Calculated properties

We ran PBE on CsUTeSe (space group R-3m) and found that its net magnetic moment is 3.0 μB/formula unit. We ran r²SCAN+U on perovskite-type RbNbO$_3$ (space group Amm2) and found that its net magnetic moment is 0.00 μB/formula unit. We ran PBEsol+SOC on Fe$_8$Al (space group I4/mmm) and found that its net magnetic moment is 17.80 μB/formula unit. When Sr2CrTcO6 (space group C2/m) is calculated with r²SCAN+U, the net magnetic moment is 1.0 μB/formula unit. When NiSnF6 (space group R-3) is calculated with r2SCAN, the net magnetic moment is 0.00 μB/formula unit. When Ti3CrN4 (space group Pm-3m) is calculated with WC, the net magnetic moment is 2.34 μB/formula unit. When Hf$_2$Ru$_3$N$_5$ (space group I4/mmm) is calculated with PBEsol (remark: another spin order may be lower), the net magnetic moment is 1.03 μB/formula unit. We ran LDA on Ta2ReS4Se2 (space group P3m1) and found that its net magnetic moment is 0.00 μB/formula unit. When BaY$_2$MgO$_5$ (space group Pnma) is calculated with r²SCAN+rVV10, the net magnetic moment is 0.00 μB/formula unit. When La$_2$CrMoO$_8$ (space group C2) is calculated with TM (remark: another spin order may be lower), the net magnetic moment is 2.00 μB/formula unit. When S$_3$Cl (space group C2/m) is calculated with r²SCAN+D3, the net magnetic moment is 0.00 μB/formula unit. When Ba$_3$In$_2$O$_5$F$_2$ (space group I4/mmm) is calculated with r2SCAN, the net magnetic moment is 0.00 μB/formula unit.